Computed values

Si0.36C0.4N0.24 glass (mass density 2.122 g cm⁻³) was studied in r²SCAN+rVV10 (remark: a learned potential made the glass), where its phonon contribution to the entropy at room temperature equals 1.40 k_B per atom and its zero-point energy equals 110 meV atom⁻¹.

Within r²SCAN+rVV10, amorphous Al39Hf37Zr24 oxide (remark: a learned potential made the glass) is found to have a phonon contribution to the entropy at room temperature of 2.09 k_B per atom and a zero-point energy of 75.8 meV atom⁻¹.

Si0.74Al0.26OxNy glass (N/(N+O) = 0.08) was studied in r²SCAN+rVV10 (remark: a learned potential made the glass), where its phonon contribution to the entropy at room temperature equals 1.66 k_B per atom and its zero-point energy equals 102 meV atom⁻¹.

Sn0.8In0.12W0.08O2.02 glass was studied in r²SCAN+rVV10 (remark: a learned potential made the glass), where its phonon contribution to the entropy at room temperature equals 2.39 k_B per atom and its zero-point energy equals 69.0 meV atom⁻¹.

non-crystalline B15Fe77W8 was studied in r2SCAN (remark: a learned potential made the glass), where its phonon contribution to the entropy at room temperature equals 3.24 k_B per atom and its zero-point energy equals 44.6 meV atom⁻¹.

Ge14Se40Te46 glass was studied in r²SCAN+rVV10 (remark: a learned potential made the glass), where its phonon contribution to the entropy at room temperature equals 5.53 k_B per atom and its zero-point energy equals 22.1 meV atom⁻¹.

Within r²SCAN+rVV10, Ta2O5-SiO2-TeO2 glass (44.1 mol% SiO2 and 8.8 mol% TeO2, balance Ta2O5) (remark: a learned potential made the glass) is found to have a phonon contribution to the entropy at room temperature of 2.27 k_B per atom and a zero-point energy of 80.3 meV atom⁻¹.

non-crystalline B10Co8Fe82 was studied in r2SCAN (remark: a learned potential made the glass), where its phonon contribution to the entropy at room temperature equals 3.27 k_B per atom and its zero-point energy equals 42.6 meV atom⁻¹.

B2O3-Y2O3-ZrO2-SiO2 glass (27.8 mol% SiO2, 20.8 mol% B2O3 and 18.1 mol% Y2O3, balance ZrO2) was studied in r²SCAN+rVV10 (remark: a learned potential made the glass), where its phonon contribution to the entropy at room temperature equals 2.01 k_B per atom and its zero-point energy equals 90.7 meV atom⁻¹.

amorphous Co68Ga20Zr12 was studied in r2SCAN (remark: a learned potential made the glass), where its phonon contribution to the entropy at room temperature equals 3.90 k_B per atom and its zero-point energy equals 33.0 meV atom⁻¹.

amorphous Fe68Si18B14 was studied in r2SCAN (remark: a learned potential made the glass), where its phonon contribution to the entropy at room temperature equals 2.92 k_B per atom and its zero-point energy equals 49.2 meV atom⁻¹.

Within r²SCAN+rVV10, Si0.76H0.24 glass (mass density 2.240 g cm⁻³) (remark: a learned potential made the glass) is found to have a phonon contribution to the entropy at room temperature of 2.06 k_B per atom and a zero-point energy of 95.7 meV atom⁻¹.

Within r²SCAN+rVV10, Ge13Se50Te37 glass (remark: a learned potential made the glass) is found to have a phonon contribution to the entropy at room temperature of 5.46 k_B per atom and a zero-point energy of 22.8 meV atom⁻¹.

non-crystalline B23Fe77 was studied in r2SCAN (remark: a learned potential made the glass), where its phonon contribution to the entropy at room temperature equals 2.92 k_B per atom and its zero-point energy equals 50.7 meV atom⁻¹.

Within r²SCAN+rVV10, amorphous Ti65Ga13La12Hf10 oxide (remark: a learned potential made the glass) is found to have a phonon contribution to the entropy at room temperature of 2.23 k_B per atom and a zero-point energy of 71.4 meV atom⁻¹.

B12Ni54Si34 glass was studied in r2SCAN (remark: a learned potential made the glass), where its phonon contribution to the entropy at room temperature equals 2.96 k_B per atom and its zero-point energy equals 49.9 meV atom⁻¹.